We ran MACE-MPA-0 (machine-learned potential) on rhombohedral CdZnTi₂O₆ [R3] and found that its unit cell volume (hexagonal axes) is 343.1 Å³, its number of atoms in the cell is 30 and its volume per atom is 11.44 Å³.